DFT results

Sr2CuFeN2 in #136
functional: r2SCAN
energy of formation: -0.55 eV/atom

Ba2ZnO3 in C2/c, at 300 K
functional: r2SCAN
lattice thermal conductivity: 1.9 W/(m K)
isotopically pure lattice thermal conductivity: 1.9 W/(m K)
lattice thermal conductivity in 100 nm grains: 1.5 W/(m K)
lattice thermal diffusivity: 0.92 mm²/s
isochoric heat capacity: 2.11 MJ/(m³ K)
heat capacity weighted anharmonic linewidth percent of frequency: 4.1

rock-salt LuBi in Fm-3m, -0.5% uniaxial strain along [001]
functional: WC
volume: 28.8 Å³/atom

Zr6NiCl15 in #229, Te_Cl (site 1 of 2), on 1 of 30 sublattice sites
functional: PET-OMAD-S (machine-learned potential)
substitution energy: 2.19 eV

Pm-3m TmIn3(111) on P63/mmc Li3P(0001)
functional: r2SCAN+rVV10
remark: this method failed a lab check: work of separation
work of separation: 0.60 J/m²

Zr2Pt3CuSi4 in P-4m2
functional: r2SCAN
absorption of a small sphere in water (400 to 700 nm): 12 μm²/μm³
absorption of a small sphere in water (700 to 1350 nm): 5.6 μm²/μm³

PdCuZn in #107
functional: r2SCAN
nearest neighbours (Cu–Zn): 2.51 Å
nearest neighbours (Pd–Zn): 2.60 Å

FeAsTe in P21/c
functional: r2SCAN
mean phonon frequency (Fe): 266 cm-1
mean phonon frequency (As): 199 cm-1
mean phonon frequency (Te): 148 cm-1